Calculated properties

When Pd6As2Se in C2/m is calculated with DFT (r2SCAN), the unscreened plasma energy of free electrons is 3.92 eV, the least unscreened plasma energy over polarisations is 3.03 eV, the lowest plasmon is 16.38 eV, the plasmonic quality −ε1/ε2 at 633 nm is 0.28, the sunlight absorbed by an opaque piece is 39 % and the daylight through a 10 nm film is 27 %.